Computed values

NdDyCr2O8 in F222
functional: r2SCAN+U
mh* (∥ a): 3.6 m₀
hole effective mass along the b axis: 15 m₀
hole mass parallel to the c-axis: 16 m₀

Mg2InSbN4 in Pmn2_1, at 300 K
functional: r2SCAN
median free path of the heat carriers: 290 nm
median velocity of the phonons responsible for heat conduction: 3.3 km s⁻¹
median relaxation time of heat-carrying phonons: 82 ps